DFT results

YRh5InAs2 (space group P4/mmm, no. 123) was studied in r2SCAN, where its hull distance equals 53 meV/atom, its atomisation energy per atom equals 5.08 eV atom⁻¹, its D(E_F) equals 0.54 per eV per atom, its unenhanced Sommerfeld coefficient γ equals 11.43 mJ/(mol K²) and its crystallographic density D_x equals 9.75 g/cm^3.

Within r2SCAN, Y2IrSn (space group P21/m, no. 11) is found to have a hull distance of 7 meV/atom, an atomisation energy per atom of 5.54 eV atom⁻¹, a D(E_F) of 0.40 per eV per atom, an unenhanced Sommerfeld coefficient γ of 3.76 mJ/(mol K²), a crystallographic density D_x of 8.12 g/cm^3 and a formation energy with SOC of -0.871 eV atom⁻¹.

Sr2InBi2 (space group Cmc21, no. 36) was studied in r²SCAN+rVV10, where its hull distance equals 84 meV/atom, its atomisation energy per atom equals 3.11 eV atom⁻¹, its D(E_F) equals 0.21 per eV per atom, its unenhanced Sommerfeld coefficient γ equals 2.45 mJ/(mol K²), its crystallographic density D_x equals 6.63 g/cm^3 and its formation energy with SOC equals -0.767 eV atom⁻¹.

Within r2SCAN, ScNi3Ga2 (space group P63/mmc) is found to have a hull distance of 0.0 meV/atom, an atomisation energy per atom of 4.50 eV atom⁻¹, a D(E_F) of 0.45 per eV per atom, an unenhanced Sommerfeld coefficient γ of 6.36 mJ/(mol K²) and a crystallographic density D_x of 7.45 g/cm^3.

Within r2SCAN, VCr2Rh9 (space group P4/mmm, no. 123) is found to have a hull distance of 10 meV/atom, an atomisation energy per atom of 5.28 eV atom⁻¹, a D(E_F) of 0.97 per eV per atom, an unenhanced Sommerfeld coefficient γ of 27.5 mJ/(mol K²) and a crystallographic density D_x of 11.03 g/cm^3.

Within r2SCAN, Sc4Mo2Ga3C3 (space group C2/c, no. 15) is found to have a hull distance of 0.0 meV/atom, an atomisation energy per atom of 5.54 eV atom⁻¹, a D(E_F) of 0.38 per eV per atom, an unenhanced Sommerfeld coefficient γ of 10.7 mJ/(mol K²) and a crystallographic density D_x of 5.61 g/cm^3.

Er5S7 (space group C2/m, no. 12) was studied in r2SCAN, where its hull distance equals 6 meV/atom, its D(E_F) equals 0.11 per eV per atom, its unenhanced Sommerfeld coefficient γ equals 3.1 mJ/(mol K²) and its crystallographic density D_x equals 6.66 g/cm^3. Experimentally, it has a density of 6.71 g/cm³ (x-ray).

YV6Sn2Ge4 (space group P6/mmm, no. 191) was studied in r2SCAN, where its hull distance equals 69 meV/atom, its atomisation energy per atom equals 4.56 eV atom⁻¹, its D(E_F) equals 0.26 per eV per atom, its unenhanced Sommerfeld coefficient γ equals 8.1 mJ/(mol K²), its crystallographic density D_x equals 7.22 g/cm^3 and its formation energy with SOC equals -0.394 eV atom⁻¹.